SevenNet-l3i5 (machine-learned potential) gives InAuZrTe₃ (P2₁/m, no. 11) (remark: doubtful: it relaxed to a cell whose proportions differ from the given one's by over 8%) a cell volume V of 352.4 Å³, a number of atoms in the cell of 12 and a volume per atom of 29.37 Å³.

PBEsol predicts that TiSn₃S₇Se (R3m, no. 160) has a volume of the unit cell (hexagonal axes, 36 atoms) of 817.3 Å³.

HSE06 predicts that Mg₂Ta₂O₇ (C2/m, no. 12) has a volume of the conventional unit cell of 298.7 Å³ and a number of formula units Z of 2.

PBEsol predicts that bcc W has a cell volume (2 atoms) of 31.40 Å³.